Simulation summary

## zircon-type ScVO4 in I41/amd
DD-RSH-CAM results
calculated DD-RSH-CAM direct–fundamental gap difference E_g,dir − E_g: 0.00 eV